Calculated properties

According to r2SCAN, Ba₃(PO₄)₂ (barium orthophosphate) (P2₁/c) has an energy above hull of 120 meV/atom, a cohesive energy of 5.77 eV/atom and a density of 3.82 g/cm³. In the lab, Ba3(PO4)2 (R-3m) shows a density of 5.25 g/cm³. According to r2SCAN+rVV10, RbPuGeS₄ (P1̄) has an energy above hull of 0.0 meV/atom, a cohesive energy of 4.36 eV/atom, a density of 4.75 g/cm³ and a formation energy with spin-orbit coupling of -1.359 eV/atom. According to r2SCAN, SrCa(OH)₂Br₂ (P3m1) has an energy above hull of 12 meV/atom, a cohesive energy of 4.29 eV/atom and a density of 3.57 g/cm³. According to r2SCAN, Ra₂CePtO₆ (Fm3̄m) has an energy above hull of 0.0 meV/atom, a cohesive energy of 5.54 eV/atom, a density of 9.50 g/cm³ and a formation energy with spin-orbit coupling of -2.586 eV/atom. At the r2SCAN level, Rb₃TeO₄F (P4̄3m) shows an energy above hull of 18 meV/atom, a cohesive energy of 3.66 eV/atom, a density of 3.78 g/cm³ and a formation energy with spin-orbit coupling of -1.794 eV/atom. At the r2SCAN level, Hf₂N₂Te (Immm) shows an energy above hull of 0.0 meV/atom, a cohesive energy of 6.56 eV/atom, a density of 8.90 g/cm³ and a formation energy with spin-orbit coupling of -1.638 eV/atom. At the r2SCAN+U level, Na₂SrPuF₈ (I4̄m2) shows an energy above hull of 1 meV/atom and a density of 5.14 g/cm³. At the r2SCAN level, Th₂SbON (I4̄m2) shows an energy above hull of 8 meV/atom, a cohesive energy of 6.87 eV/atom, a density of 9.65 g/cm³ and a formation energy with spin-orbit coupling of -2.463 eV/atom. Measurements on Th2SbON ((Na0.25Bi0.75)2O2Cl type, I4/mmm) find a density of 9.76 g/cm³ (oxygen saturated, X-ray density). At the r2SCAN+rVV10 level, C₁₃H₁₀CuN₂O₆ (P1̄) shows an energy above hull of 223 meV/atom, a cohesive energy of 5.20 eV/atom and a density of 2.02 g/cm³. At the r2SCAN+rVV10 level, RbK2CdCl5 (Immm) shows an energy above hull of 38 meV/atom, a cohesive energy of 3.18 eV/atom and a density of 2.77 g/cm³. According to r2SCAN+rVV10, CdZnTe2 (Cm) has an energy above hull of 8 meV/atom, a cohesive energy of 2.52 eV/atom, a density of 5.76 g/cm³ and a formation energy with spin-orbit coupling of -0.509 eV/atom. At the r2SCAN+rVV10 level, NaIrH₂Cl₈ (C2/m) shows an energy above hull of 18 meV/atom, a cohesive energy of 2.84 eV/atom, a density of 3.14 g/cm³ and a formation energy with spin-orbit coupling of -0.866 eV/atom. At the r2SCAN+rVV10 level, Cs₃BiO₃ (P2₁3) shows an energy above hull of 0.0 meV/atom, a cohesive energy of 3.46 eV/atom, a density of 5.73 g/cm³ and a formation energy with spin-orbit coupling of -1.505 eV/atom. According to r2SCAN+rVV10, C₆H₃N₂SBr (P1̄) has an energy above hull of 332 meV/atom, a cohesive energy of 5.07 eV/atom and a density of 2.18 g/cm³. At the r2SCAN level, Cs₂Nb₃O₅F₇ (C2/c) shows an energy above hull of 0.0 meV/atom, a cohesive energy of 5.62 eV/atom and a density of 4.14 g/cm³. According to r2SCAN, Li₃Ge₃P₇ (P2₁/m) has an energy above hull of 6 meV/atom, a cohesive energy of 3.41 eV/atom and a density of 2.96 g/cm³. According to r2SCAN, RbNa2BiF6 (R3) has an energy above hull of 16 meV/atom, a cohesive energy of 3.87 eV/atom, a density of 4.62 g/cm³ and a formation energy with spin-orbit coupling of -2.773 eV/atom. At the r2SCAN+U+rVV10 level, KSrVCl6 (P-31c) shows an energy above hull of 49 meV/atom and a density of 2.49 g/cm³. According to r2SCAN+rVV10, CsInGa₂Cl₈ (P3̄) has an energy above hull of 21 meV/atom, a cohesive energy of 3.22 eV/atom and a density of 2.99 g/cm³. At the r2SCAN level, chlorate of potash phase II shows an energy above hull of 112 meV/atom, a cohesive energy of 2.93 eV/atom and a density of 2.51 g/cm³. Experimentally, KClO3 (P21/m) has a density of 2.3 g/cm³ (298 K). According to r2SCAN+U, CaVSi₂O₇ (C2) has an energy above hull of 56 meV/atom and a density of 3.49 g/cm³. At the r2SCAN+U+rVV10 level, BaMnBr₆ (C2/c) shows an energy above hull of 80 meV/atom and a density of 4.52 g/cm³. At the r2SCAN+rVV10 level, CaIBr (calcium bromide iodide) (P2₁/m) shows an energy above hull of 9 meV/atom, a cohesive energy of 3.78 eV/atom, a density of 3.68 g/cm³ and a formation energy with spin-orbit coupling of -2.053 eV/atom. According to r2SCAN, Ac2CuUS6 (C2/m) has an energy above hull of 101 meV/atom, a cohesive energy of 5.24 eV/atom, a density of 6.51 g/cm³ and a formation energy with spin-orbit coupling of -1.834 eV/atom. At the r2SCAN+rVV10 level, NaBiIn4S8 (R3m) shows an energy above hull of 51 meV/atom, a cohesive energy of 3.55 eV/atom, a density of 4.63 g/cm³ and a formation energy with spin-orbit coupling of -0.745 eV/atom. According to r2SCAN, K₃Na₂TcO₆ (C2/m) has an energy above hull of 10 meV/atom, a cohesive energy of 4.03 eV/atom and a density of 3.49 g/cm³. According to r2SCAN, Ti₃O₃N₂ (Cm) has an energy above hull of 10 meV/atom, a cohesive energy of 6.63 eV/atom and a density of 4.00 g/cm³. According to r2SCAN, Ag3RuO4 (P4122) has an energy above hull of 16 meV/atom, a cohesive energy of 3.82 eV/atom and a density of 7.60 g/cm³. According to r2SCAN+U, SrCuHg₂F₈ (P1̄) has an energy above hull of 40 meV/atom, a density of 6.81 g/cm³ and a formation energy with spin-orbit coupling of -2.304 eV/atom. At the r2SCAN+rVV10 level, Tl₃CeAc₂Te₆ (C2/m) shows an energy above hull of 20 meV/atom, a cohesive energy of 4.14 eV/atom, a density of 7.05 g/cm³ and a formation energy with spin-orbit coupling of -1.258 eV/atom. At the r2SCAN+rVV10 level, CsKLi₄Sb₂ (Pmm2) shows an energy above hull of 12 meV/atom, a cohesive energy of 2.40 eV/atom, a density of 3.11 g/cm³ and a formation energy with spin-orbit coupling of -0.683 eV/atom. According to r2SCAN+rVV10, K₂AgBr₄ (P4/mmm) has an energy above hull of 33 meV/atom, a cohesive energy of 2.82 eV/atom and a density of 3.65 g/cm³.